| crystal | symmetry | functional | remark | result | experiment |
|---|---|---|---|---|---|
| LaRh6GeAs3 | P-6m2 | r2SCAN | - | energy above hull 0.0 meV/atom; cohesive energy 5.25 eV/atom; states at Fermi level 0.50 per eV per atom; unenhanced Sommerfeld coefficient 13.0 mJ/(mol K²); density 10.03 g/cm³ | - |
| TiO2 (titania) | Pbcn | r²SCAN, harmonic, at constant volume | - | harmonic heat capacity at 298 K by r2SCAN 55.8 J/(mol K) | TiO2 (tetragonal): heat capacity 56.7 J/(mol K) (311 K) |
| rhombohedral aluminium carbide (Al4C3) | R-3m | first-order quasi-harmonic phonons in HSE06 (with r²SCAN's k-mesh correction) | - | Reuss bulk modulus at 300 K by HSE06 167.3 GPa; mean linear thermal expansion from 300 to 1000 K by HSE06 7.5 10⁻⁶/K; mean linear thermal expansion at 300 K by HSE06 5.6 10⁻⁶/K; mean Grüneisen parameter at 300 K by HSE06 1.20; heat capacity at constant pressure at 300 K by HSE06 115.5 J/(mol K); thermal pressure coefficient at 300 K by HSE06 2.83 MPa/K | bulk modulus 233 GPa, heat capacity 27.91 cal/(mol K) (298 K) |
| Yb6RuO12 | R-3 | r2SCAN | - | energy above hull 0.0 meV/atom; cohesive energy 5.74 eV/atom; states at Fermi level 0.47 per eV per atom; unenhanced Sommerfeld coefficient 21.1 mJ/(mol K²); density 9.20 g/cm³; formation energy with spin-orbit coupling -3.018 eV/atom | - |
| Ag2Zn4Al | R-3m | r2SCAN | - | energy above hull 117 meV/atom; cohesive energy 2.10 eV/atom; states at Fermi level 0.32 per eV per atom; unenhanced Sommerfeld coefficient 5.25 mJ/(mol K²); density 7.55 g/cm³ | - |
| CsLi2Cu2Br6 | C2/m | r²SCAN+U+rVV10 | - | energy above hull 33 meV/atom; states at Fermi level 0.11 per eV per atom; unenhanced Sommerfeld coefficient 2.8 mJ/(mol K²); density 4.43 g/cm³ | - |
| In5As3Se3 | Pmm2 | r²SCAN+rVV10, harmonic, at constant volume | - | harmonic heat capacity at 298 K by r2SCAN 262 J/(mol K) | - |
| Co-B-Ta metallic glass (18 at.% B and 5 at.% Ta, balance Co) | - | r2SCAN | a learned potential made the glass | vibrational entropy at 300 K 3.18 k_B per atom; zero-point energy 46.5 meV/atom | - |